Calculated properties

[r²SCAN+rVV10] SrCaAgBi in F-43m: cell volume per atom = 29.5 Å³/atom
[DFT-r2SCAN] Er3Ag3Ga8 in Immm: cell volume per atom = 18.4 Å³/atom